First-principles data

| crystal | symmetry | method | result |
|---|---|---|---|
| Rb$_2$LiIrI$_6$ | P$\bar{3}$m1, #164 | PBEsol | unit-cell volume 373.9 Å³; number of formula units Z 1; volume per atom 37.39 Å³ |
| TaZr3C2N2 | P-6m2 | PET-OMat-S (machine-learned potential) | volume of the unit cell 96.80 Å³; number of formula units Z 1; volume per atom 12.10 Å³ |
| LiSr$_6$Mg$_{23}$ | Fm$\bar{3}$m, #225 | r2SCAN | conventional cell volume 3379 Å³; number of formula units Z 4; volume per atom 28.16 Å³ |
| antimony trisulfide (Sb$_2$S$_3$) | P2$_1$/m, #11 | r2SCAN+rVV10 | unit-cell volume 517.2 Å³; number of atoms in the cell 20 |